Calculated properties

With vdW-DF-cx, we obtain for ordered Sc0.5Al0.5N (R-3m) (at 10 GPa) a calculated smallest valence-to-conduction band gap at the same k-point of 2.553 eV.

With r²SCAN with HSE06 band edges, we obtain for a barium atom occupying a potassium lattice site in β-K2CO3 (site 4e at 0 0.33 0.25) (remark: further charges may be stable) a number of unpaired electrons in the +1 charge state of 0.00 and a number of unpaired electrons in the 0 charge state of 1.

With r²SCAN, we obtain for Cu2InSeS2 (Cc) a resistivity–mean free path product along the worst axis of 31.8 ×10⁻¹⁶ Ω m².

Calculations on Mg4PdBi (C2/c) with r²SCAN yield a Pd 4d contribution to N(E_F) in states per eV per Pd atom of 0.082, a Bi 6s contribution to N(E_F) in states per eV per Bi atom of 0.019 and a Bi 6p contribution to N(E_F) in states per eV per Bi atom of 0.30.

With r²SCAN+rVV10, we obtain for BiHfSe (P3m1) a Bi 6s orbital occupancy per atom of 1.9, a centroid of the occupied Bi 6s PDOS (E_F = 0) of -10.61 eV, a Bi 6p orbital occupancy per atom of 3.2, a centroid of the occupied Bi 6p PDOS (E_F = 0) of -2.34 eV, a Hf 5d orbital occupancy per atom of 2.9 and a Se 4p orbital occupancy per atom of 4.4.

With r²SCAN+U, we obtain for Nd2CoMnO6 (P21/c) (at 600 K) a frequency below which phonons contribute 50% of κ_L of 56 cm⁻¹ and a frequency below which phonons contribute 90% of κ_L of 208 cm⁻¹.

With r²SCAN, we obtain for Pm2Sm3PuN6 (C2/m) a DOS at E_F with SOC of 0.28 per eV per atom.

Calculations on Zr3C (R-3m) with r²SCAN yield an average Bader volume of Zr of 20.4 Å³ and an average Bader volume of C of 14.3 Å³.

With r²SCAN+U, we obtain for Y2MnSnO6 (R3) a ΔE to next VB (same spin) of 0.12 eV.

With r²SCAN, we obtain for Tl2VSe2F (P21/m) an energy above the convex hull of 110 meV atom⁻¹, an atomisation energy per atom of 3.60 eV per atom, a crystal density of 7.65 g cm⁻³ and a spin-orbit-corrected formation energy per atom of -1.083 eV per atom.

With r²SCAN, we obtain for Ca7Si16O39 (R-3) a high-frequency dielectric constant of 2.25, a lowest zone-center optical phonon frequency of 11 cm⁻¹ and a highest Γ-point phonon frequency including LO–TO splitting of 1249 cm⁻¹.

With AMSET without the carriers' screening of phonons (r²SCAN's bands fitted to HSE06's, with spin-orbit coupling), we obtain for ZrIBr (R3m) (temperature: 900, bands: hse06, carriers: holes, doping: 19) an AMSET thermopower at 900 K for 10¹⁹ cm⁻³ hole doping of 469 μV K⁻¹, a maximum p-type power factor at 900 K from AMSET of 52.9 μW/(cm K²), a p-type PF_max (AMSET, best axis, 900 K) of 78.6 μW/(cm K²), a ratio of the maximum p-type power factor along the best axis to the worst-axis power factor at the same carrier concentration (AMSET, 900 K) of 42.2 and a figure of merit zT at 900 K and optimal hole doping, using an assumed value of κ_l of 2.48.